Ag$_{2}$Sb$_{2}$S$_{5}$ (No. 2) by r²SCAN -> mean net atomic charge of Ag from Bader analysis 0.45 e, mean net atomic charge of Sb from Bader analysis 1.24 e, mean net atomic charge of S from Bader analysis -0.68 e
SrCo$_{2}$AsP (No. 107) by r²SCAN -> mean net atomic charge of Sr from Bader analysis 1.42 e, mean net atomic charge of Co from Bader analysis 0.09 e, mean net atomic charge of As from Bader analysis -0.77 e, mean net atomic charge of P from Bader analysis -0.83 e
NiZn$_{8}$Ga$_{2}$ (No. 12) by r²SCAN -> mean net atomic charge of Ni from Bader analysis -0.46 e, mean net atomic charge of Zn from Bader analysis 0.09 e, mean net atomic charge of Ga from Bader analysis -0.12 e
SrCaSn$_{2}$Cl$_{8}$ (No. 2) by r2SCAN+rVV10 -> mean net atomic charge of Sr from Bader analysis 1.64 e, mean net atomic charge of Ca from Bader analysis 1.61 e, mean net atomic charge of Sn from Bader analysis 1.36 e, mean net atomic charge of Cl from Bader analysis -0.75 e
AlSbSe$_{4}$ (No. 12) by r2SCAN+rVV10 -> mean net atomic charge of Al from Bader analysis 2.23 e, mean net atomic charge of Sb from Bader analysis 1.26 e, mean net atomic charge of Se from Bader analysis -0.87 e
LiH2PO4 (Pna21) by r²SCAN -> mean net atomic charge of Li from Bader analysis 0.91 e, mean net atomic charge of H from Bader analysis 0.67 e, mean net atomic charge of P from Bader analysis 3.88 e, mean net atomic charge of O from Bader analysis -1.53 e
MgGaAlO$_{4}$ (No. 91) by r²SCAN -> mean net atomic charge of Mg from Bader analysis 1.75 e, mean net atomic charge of Ga from Bader analysis 1.94 e, mean net atomic charge of Al from Bader analysis 2.59 e, mean net atomic charge of O from Bader analysis -1.57 e
YPdZnGe$_{2}$ (No. 119) by r²SCAN -> mean net atomic charge of Y from Bader analysis 1.70 e, mean net atomic charge of Pd from Bader analysis -0.71 e, mean net atomic charge of Zn from Bader analysis 0.27 e, mean net atomic charge of Ge from Bader analysis -0.63 e
CaMnAs2 (P4/nmm) by r²SCAN -> mean net atomic charge of Ca from Bader analysis 1.43 e, mean net atomic charge of Mn from Bader analysis 0.70 e, mean net atomic charge of As from Bader analysis -1.07 e
ZrTi2Al3 (Cmmm) by r²SCAN -> mean net atomic charge of Zr from Bader analysis 0.69 e, mean net atomic charge of Ti from Bader analysis 0.80 e, mean net atomic charge of Al from Bader analysis -0.77 e
thiospinel Ni$_{2}$CoS$_{4}$ (No. 227) by r²SCAN -> mean net atomic charge of Ni from Bader analysis 0.77 e, mean net atomic charge of Co from Bader analysis 0.81 e, mean net atomic charge of S from Bader analysis -0.59 e
BaSr$_{2}$WO$_{6}$ (No. 14) by r²SCAN -> mean net atomic charge of Ba from Bader analysis 1.57 e, mean net atomic charge of Sr from Bader analysis 1.62 e, mean net atomic charge of W from Bader analysis 3.15 e, mean net atomic charge of O from Bader analysis -1.33 e
rhombohedral Cs2CeCo2O6 (R-3m) by r2SCAN+U -> mean net atomic charge of Cs from Bader analysis 0.86 e, mean net atomic charge of Ce from Bader analysis 2.44 e, mean net atomic charge of Co from Bader analysis 1.47 e, mean net atomic charge of O from Bader analysis -1.18 e
HgN$_{2}$Br$_{2}$ (No. 12) by r2SCAN+rVV10 -> mean net atomic charge of Hg from Bader analysis 0.72 e, mean net atomic charge of N from Bader analysis -0.01 e, mean net atomic charge of Br from Bader analysis -0.35 e
CsBa2Cl5 (P21/c) by r2SCAN+rVV10 -> mean net atomic charge of Cs from Bader analysis 0.86 e, mean net atomic charge of Ba from Bader analysis 1.61 e, mean net atomic charge of Cl from Bader analysis -0.81 e
Cr$_{4}$Si$_{4}$O$_{13}$ (No. 2) by r2SCAN+U -> mean net atomic charge of Cr from Bader analysis 1.72 e, mean net atomic charge of Si from Bader analysis 3.32 e, mean net atomic charge of O from Bader analysis -1.55 e